Calculated properties

According to r2SCAN+rVV10, CsYTeSe (space group R3m, No. 160) has a hole mass (in the ab plane) of 0.51 m_e.
According to r²SCAN, Y2IrCu (space group P21/m, No. 11) has a resistivity times mean free path along worst axis of 24.6 ×10⁻¹⁶ Ω m².